| Crystal | Symmetry | Case | Functional | Result |
|---|---|---|---|---|
| C16H14CoN8 | P21/c | - | r2SCAN+rVV10 | NN C–H separation 1.08 Å; NN C–N separation 1.17 Å; minimum C–C interatomic distance 1.38 Å; NN Co–N separation 2.08 Å |
| CaTiAs₂O₈ | C2/m | - | DD-PBE0 | calculated energy band gap 4.7 eV |
| SrRh₂H₇ | Cmmm | - | r2SCAN | worst-axis ρ0λ 293 ×10⁻¹⁶ Ω m² |
| LaCo₂SbAs | P4/nmm | - | r2SCAN | μ0M 0.17 T; spin polarization ratio at the Fermi level -9 % |
| Na₃Au₃H₄F₂ | Cm | - | PBEsol | first-shell ⟨d⟩ at the Na site 2.283 Å |
| Ca₃Ni₆Sb₄As₂ | Immm | - | r2SCAN | interband ε2 averaged over 800–2500 nm 23 |
| RaAlInTe₄ | I222 | -2.4% uniaxial strain along [100] | HSE06 | lowest zone-center optical phonon frequency (negative if imaginary) 23.22 cm⁻¹ |
| Li₂SiF₆ | P321 | - | r2SCAN | average Bader volume of Li 3.0 Å^3; average Bader volume of Si 2.3 Å^3; average Bader volume of F 13.1 Å^3 |
| Mg4B2S6O25 | P-3 | at 600 K | r2SCAN | median group velocity of heat-carrying phonons 3.8 km/s |
| HgSc₂HfS₆ | I4₁/amd | - | r2SCAN | mean atomic volume 23 A^3/atom |
| HfInBiSe | P4/nmm | - | r2SCAN+rVV10 | ΔEf -0.5 eV/atom |
| rhombohedral YOF (0001) with a thortveitite-type In₂Si₂O₇ (110) overlayer | - | - | r2SCAN+rVV10 | work of separation W_sep 0.995 J/m²; closest atomic contact across the interface 2.12 Å; interfacial dipole energy 0.288 eV |
| AgF | P63/mmc | +2.4% biaxial strain in the (0001) plane | PBEsol | lowest zone-center optical phonon frequency (negative if imaginary) 50.33 cm⁻¹ |
| stannite Cu₂CdSiTe₄ | - | - | HSE06 with spin–orbit coupling | σ/τ at zero doping and T = 600 K 0.00012 ×10¹⁸ per Ω m s; σ/τ at zero doping and T = 900 K 0.0078 ×10¹⁸ per Ω m s |
| LaZnIn4 | P21/m | - | r2SCAN | width of the hyperbolic frequency range 0.00 eV; interband ε2 averaged over 800–2500 nm 59 |
| Mg₂NiSe₄ | Imma | - | LDA | D(E) averaged from about 0.4 eV below to about 0.4 eV above EF 0.483 states/eV per atom |